RbLiCrO4 (#159), valence-band holes by r2SCAN + spin-orbit coupling → highest power factor over relaxation time (300 K) 19 ×10¹⁰ W/(m K² s), highest power factor over relaxation time (600 K) 24 ×10¹⁰ W/(m K² s), highest power factor over relaxation time (900 K) 22 ×10¹⁰ W/(m K² s)
LiSiON (#29) by r2SCAN → vibrational free energy (50 K) 99 meV/atom, vibrational free energy (100 K) 98 meV/atom, vibrational free energy (200 K) 95 meV/atom, vibrational free energy (298 K) 86 meV/atom, vibrational free energy (600 K) 29 meV/atom, vibrational free energy (1000 K) -98 meV/atom
CoMnFeO4 (P4122) by r2SCAN+U → field gradient Vzz (Co) -2.15 ×10²¹ V/m², field gradient's asymmetry (Co) 0.68, quadrupole coupling size (Co) 21.9 MHz, highest NQR line (Co) 4.46 MHz, field gradient Vzz (Mn) -4.24 ×10²¹ V/m², field gradient's asymmetry (Mn) 0.32
Ag2HgIrF8 (#10) by r2SCAN → Neel temperature 17 K, mean field temperature 26 K, Curie Weiss temperature -26 K, magnon bandwidth 14 meV, fastest magnon speed 11 km/s, slowest magnon speed 4.1 km/s
K3NiCl6 (#128) by r2SCAN+U+rVV10 → volume 26.7 Å³ per atom
Sr3(BO3)As (P63/mmc) by r2SCAN → electron Frohlich coupling 1.41, electron polaron binding 53 meV, electron polaron mass 0.36 m_e, hole Frohlich coupling 3.97, hole polaron binding 156 meV, mean longitudinal polar phonon 37 meV
CaY2PdO6 (P21/c) by r2SCAN + spin-orbit coupling → valence spin splitting 0.00 meV, valence spin splitting coefficient α 0.00 eV Å, conduction spin splitting 0.00 meV, conduction spin splitting coefficient α 0.00 eV Å
Hg2Cl5 (C2/c) by r2SCAN+rVV10 → mean Bader charge (Hg) 0.87 e, mean Bader charge (Cl) -0.35 e
Ru2Pt3Ag3 (#25) by HSE06 (remark: doubtful: it includes the strain energy of another functional's geometry) → energy of formation 0.21 eV per atom
VMoNi (P4/nmm) by r2SCAN → resistivity times mean free path along worst axis 12.5 ×10⁻¹⁶ Ω m²
Yb(OH)2Cl (#11) by r2SCAN+rVV10 → bulk modulus 63 GPa
MnAl2 (Pnma) by r2SCAN → largest spin moment within a sphere 2.98 μB, best other order less best altermagnet -98 meV per magnetic atom
Co3Se8 (#148) by r2SCAN → elastic constant (C11) 142 GPa, elastic constant (C12) 52.7 GPa, elastic constant (C13) 45.9 GPa, elastic constant (C33) 160 GPa, elastic constant (C44) 66.1 GPa, elastic constant (C14) 3.8 GPa
CoAuTe4 (#10) by r2SCAN+rVV10 → calculated band gap 0.00 eV
hexagonal cadmium sulfide (10-10) grown on cubic lead sulfide (100), lattice match 3 by r2SCAN+rVV10 with HSE06 band edges → valence offset (film less substrate) -1.45 eV, conduction offset (film less substrate) 0.301 eV
CsNdS2 (#166) by r2SCAN+rVV10 → isochoric specific heat at 298 K 0.278 J/(g K)